r2SCAN gives Sr2Ca3Sn4 in #14 a plasma frequency ωp of 1.38 eV, a root mean square (RMS) electron velocity on the Fermi surface of 1.71 ×10⁵ m/s, a ρ0λ product of 49.9 ×10⁻¹⁶ Ω m², a smallest principal plasma frequency of 1.02 eV, a largest principal plasma frequency of 1.53 eV and a best-axis ρλ of 41.9 ×10⁻¹⁶ Ω m².

r2SCAN predicts that CrFe3 in #223 has a plasma frequency ωp of 3.46 eV, a root mean square (RMS) electron velocity on the Fermi surface of 3.29 ×10⁵ m/s, a ρ0λ product of 15.0 ×10⁻¹⁶ Ω m² and a spin polarization P of the electric current of 18 %.

r2SCAN gives MgAg2ZnAl in P3m1 a plasma frequency ωp of 6.69 eV, a root mean square (RMS) electron velocity on the Fermi surface of 11.2 ×10⁵ m/s, a ρ0λ product of 12.5 ×10⁻¹⁶ Ω m², a smallest principal plasma frequency of 6.67 eV, a largest principal plasma frequency of 6.73 eV and a best-axis ρλ of 12.1 ×10⁻¹⁶ Ω m².

r2SCAN gives MoPt5 in Cmmm a plasma frequency ωp of 4.62 eV, a root mean square (RMS) electron velocity on the Fermi surface of 3.62 ×10⁵ m/s, a ρ0λ product of 9.20 ×10⁻¹⁶ Ω m², a smallest principal plasma frequency of 3.54 eV, a largest principal plasma frequency of 5.13 eV and a best-axis ρλ of 7.46 ×10⁻¹⁶ Ω m².